VV⁰ (3C-SiC host, strain in %: +2, +2, +1.5) by ΔSCF r2SCAN with Berry-phase dipoles => Stark dipole moment along z -2.09 D